Compound  Symmetry  Functional  Absorption of a small sphere in water (400 to 700 nm) [μm²/μm³]  Absorption of a small sphere in water (700 to 1350 nm) [μm²/μm³]
Ag$_6$Al$_2$Y  P4/mmm, No. 123  r2SCAN  31  3.0